Computed values

Bi2Sr4O in I4mm was studied in r²SCAN, of the electrons alone, at long wavelengths, where its birefringence equals 0.102 and its refractive index equals 2.842.

vanadium dioxyfluoride (VO2F) in Cc was studied in r²SCAN, of the electrons alone, at long wavelengths, where its birefringence equals 0.528 and its refractive index equals 2.270.

Within r²SCAN, of the electrons alone, AsPS3 in C2 is found to have a birefringence of 0.674 and a refractive index of 2.472.

Within r²SCAN, of the electrons alone, at long wavelengths, SnBrF in Cmce is found to have a birefringence of 0.243 and a refractive index of 2.172.

In experiments on Na2Si2O5 (orthorhombic, Pbcn), the refractive index is 1.5 (at 589 nm, lower of two listed indices). Within r²SCAN, of the electrons alone, at long wavelengths, sodium disilicate (Na2Si2O5) in Ccc2 is found to have a birefringence of 0.006 and a refractive index of 1.498.

GaInSe2 in Pmn21 was studied in r²SCAN, of the electrons alone, at long wavelengths, where its birefringence equals 0.650 and its refractive index equals 3.190.

In the lab, Ga2S3 (β, monoclinic, Cc) shows a size of the birefringence of 0.0239 (single crystal). gallium sesquisulfide (Ga2S3) in C2/m was studied in r²SCAN, of the electrons alone, where its birefringence equals 0.067 and its refractive index equals 2.709.

NbHgO3 in P-1 was studied in r²SCAN, of the electrons alone, where its birefringence equals 0.431 and its refractive index equals 2.382.

Au3RbSe2 in P-3m1 was studied in r²SCAN, of the electrons alone, at long wavelengths, where its birefringence equals 0.367 and its refractive index equals 2.564.

Within r²SCAN, of the electrons alone, at long wavelengths, Th2SrBaN4 in P63/mmc is found to have a birefringence of 0.117 and a refractive index of 2.724.

TiO(C4O4) in P4 was studied in r²SCAN, of the electrons alone, at long wavelengths, where its birefringence equals 0.370 and its refractive index equals 2.090.

In2O2(C4O4) in C2/m was studied in r²SCAN, of the electrons alone, at long wavelengths, where its birefringence equals 0.344 and its refractive index equals 1.952.